Calculated properties

* ordered Sn$_{0.5}$Ge$_{0.5}$Se (Pmc2$_{1}$): r2SCAN+rVV10 bulk modulus 30 GPa
* K2Cu5Te5 (Cmcm): r2SCAN+rVV10 bulk modulus 31 GPa